Simulation summary

NpBiNa₂Se₄ (space group P2/m) was studied in r²SCAN+rVV10, where its electric field gradient Vzz at Bi equals 6.96 ×10²¹ V/m², its EFG asymmetry (Bi) equals 0.30, its Bi NQCC (absolute value) equals 71.1 MHz and its position of the highest-frequency peak in the bismuth NQR spectrum equals 11.8 MHz.

Within r²SCAN+rVV10, NbHf₃Se₈ (space group R-3m) is found to have an electric field gradient Vzz at Hf of -8.08 ×10²¹ V/m², an EFG asymmetry (Hf) of 0.56, a Hf NQCC (absolute value) of 658 MHz, a position of the highest-frequency peak in the hafnium NQR spectrum of 136 MHz, an electric field gradient Vzz at Nb of -3.52 ×10²¹ V/m² and an EFG asymmetry (Nb) of 0.00.

Within r2SCAN, Al₂Mn (space group Cmmm) is found to have an electric field gradient Vzz at Mn of -0.57 ×10²¹ V/m², an EFG asymmetry (Mn) of 0.43, a Mn NQCC (absolute value) of 4.59 MHz and a position of the highest-frequency peak in the manganese NQR spectrum of 1.33 MHz.

Ag2PtBr6 (space group R-3) was studied in r²SCAN+rVV10, where its electric field gradient Vzz at Ag equals 4.11 ×10²¹ V/m², its EFG asymmetry (Ag) equals 0.00, its electric field gradient Vzz at Br equals 50.1 ×10²¹ V/m², its EFG asymmetry (Br) equals 0.24, its Br NQCC (absolute value) equals 374 MHz and its position of the highest-frequency peak in the bromine NQR spectrum equals 189 MHz.